| Compound | Space group | Case | Functional | Donor level (+/0) above E<sub>v</sub> [eV] | Donor level (+/0) below E<sub>c</sub> [eV] |
|---|---|---|---|---|---|
| AcBi3S6 | P21/m | Zr on Ac's site | HSE06 hybrid DFT | 2.04 | 0.00 |